MnSb2S4 (Pnma), at 300 K by r2SCAN -> frequency below which heat is carried (50%) 35 cm-1, frequency below which heat is carried (90%) 92 cm-1
NaNdS₂ (R-3m, #166), at 300 K by r2SCAN -> frequency below which heat is carried (50%) 66 cm-1, frequency below which heat is carried (90%) 120 cm-1
Ba₇Cr(BO₃)₆ (P-1, #2), at 600 K by r2SCAN+U -> frequency below which heat is carried (50%) 43 cm-1, frequency below which heat is carried (90%) 142 cm-1
Pr₂ZrS₅ (Pnma, #62), at 300 K by r2SCAN -> frequency below which heat is carried (50%) 46 cm-1, frequency below which heat is carried (90%) 126 cm-1
Ca₃CuRhO₆ (C2/c, #15), at 600 K by r2SCAN -> frequency below which heat is carried (50%) 71 cm-1, frequency below which heat is carried (90%) 240 cm-1
KAlAs₂O₇ (P-1, #2), at 600 K by r2SCAN -> frequency below which heat is carried (50%) 105 cm-1, frequency below which heat is carried (90%) 438 cm-1
Hf7TiO16 (P-1), at 600 K by r2SCAN -> frequency below which heat is carried (50%) 59 cm-1, frequency below which heat is carried (90%) 231 cm-1
NiPdF₆ (R-3, #148), at 300 K by r2SCAN+U -> frequency below which heat is carried (50%) 71 cm-1, frequency below which heat is carried (90%) 142 cm-1